According to r²SCAN+rVV10, GaI3 (P2_1/c) has a one-dimensional r.m.s. amplitude of vibration of gallium atoms at 0 K of 0.051 Å and a one-dimensional r.m.s. amplitude of vibration of iodine atoms at 0 K of 0.052 Å. According to DFT-r2SCAN, Sr2PdHfO6 (P2_1/c) has a one-dimensional r.m.s. amplitude of vibration of strontium atoms at 0 K of 0.041 Å, a one-dimensional r.m.s. amplitude of vibration of palladium atoms at 0 K of 0.027 Å, a one-dimensional r.m.s. amplitude of vibration of hafnium atoms at 0 K of 0.027 Å and a one-dimensional r.m.s. amplitude of vibration of oxygen atoms at 0 K of 0.058 Å. According to DFT-r2SCAN, Ba3ZnNb2O9 (P-3m1) has a one-dimensional r.m.s. amplitude of vibration of barium atoms at 0 K of 0.036 Å, a one-dimensional r.m.s. amplitude of vibration of zinc atoms at 0 K of 0.043 Å, a one-dimensional r.m.s. amplitude of vibration of niobium atoms at 0 K of 0.031 Å and a one-dimensional r.m.s. amplitude of vibration of oxygen atoms at 0 K of 0.059 Å. At the r²SCAN+rVV10 level, Ca3BiAs (Pmmn) shows a one-dimensional r.m.s. amplitude of vibration of calcium atoms at 0 K of 0.058 Å, a one-dimensional r.m.s. amplitude of vibration of bismuth atoms at 0 K of 0.038 Å and a one-dimensional r.m.s. amplitude of vibration of arsenic atoms at 0 K of 0.044 Å.